BEEF-vdW gives ZrPtS4 (C2/m) (remark: doubtful: it relaxed to a cell whose proportions differ from the given one's by over 8%) a unit cell volume (Z = 2) of 275.7 Å³ and a volume per atom of 22.97 Å³.
LDA gives CCl3F3Ge (C2/m) a unit cell volume (Z = 4) of 596.8 Å³.